When In2SnSe5 (P1) is calculated with HSE06, the ε_∞ is 6.27, the optical refractive index is 2.50, the birefringence is 0.393, the optical reflectivity at photon energies below E_g is 0.184 and the electronic part of the polarisability (α_el) is 38.9 Å³ per formula unit.

We ran r2SCAN on BaGa2Ge2O8 (P2_1/c) (geometry optimized at the r²SCAN-D4 level) and found that its ε_∞ is 2.89.

We ran HSE06 on MoO2(HPO4)·H2O (P2_1/m) and found that its ε_∞ is 2.75, its optical refractive index is 1.66, its birefringence is 0.129, its optical reflectivity at photon energies below E_g is 0.061 and its electronic part of the polarisability (α_el) is 12.1 Å³ per formula unit.

When Ba2CaS6Sr3 (C2/m) is calculated with HSE06, the ε_∞ is 4.30, the optical refractive index is 2.07, the birefringence is 0.002, the optical reflectivity at photon energies below E_g is 0.122 and the electronic part of the polarisability (α_el) is 42.5 Å³ per formula unit.